First-principles data

Bi₂CoMnO₆ (bismuth cobalt manganese oxide) (C2/c, monoclinic) by Boltzmann equation in the hybrid HSE06 -> HSE06 BTE fraction of phonon thermal conductivity arising from intermode tunneling at 300 K 20.91 %, average phonon linewidth-to-frequency ratio at 300 K from the Boltzmann transport equation with HSE06 3.62 %
Ti4CrWAl2Ga2 (P2/m), 2 + 2 superlattice by PET-OMat-S (machine-learned potential) -> V/N 16.0 Å³/atom